DFT results

When Sr2AgAl3Ge4 (space group P-4m2) is calculated with r²SCAN, the density is 5.03 g/cm^3.
We ran r2SCAN+U+rVV10 on V6O5F19 (space group P1) and found that its density is 3.35 g/cm^3.
When Fe5As (space group Cmmm) is calculated with r²SCAN, the density is 7.97 g/cm^3.
We ran r2SCAN+rVV10 on Sb-Se glass (47 at.% Se, balance Sb) (remark: a learned potential made the glass) and found that its density is 5.519 g/cm^3, its E-modulus is 22.483 GPa, its mean number of nearest neighbours is 2.657, its bond length averaged over all bonds is 2.722 Å and its formation energy per atom is -0.109 eV/atom.
When Sc4O5F2 (space group I4cm) is calculated with r²SCAN, the density is 3.88 g/cm^3, the energy relative to competing phases is 59 meV/atom and the crystal binding energy relative to isolated atoms is 6.83 eV/atom.
When Zr-Al-O glass (cation ratio Zr:Al = 77:23) is calculated with r2SCAN+rVV10 (remark: a learned potential made the glass), the density is 5.06 g/cm^3.
When K$_{2}$AsS$_{3}$ (space group C2/m) is calculated with r2SCAN+rVV10, the density is 2.31 g/cm^3, the energy relative to competing phases is 34 meV/atom and the crystal binding energy relative to isolated atoms is 3.28 eV/atom.
We ran r²SCAN on Sr2CaIrO6 (space group I4/m) and found that its density is 6.09 g/cm^3.